Simulation summary

r2SCAN gives Ru2Ta [P6_422] a unit cell volume (Z = 3) of 137.5 Å³. r²SCAN+rVV10 predicts that Al7Te10 [R32] has a unit cell volume (hexagonal axes) of 3279 Å³ and a number of atoms in the cell of 102.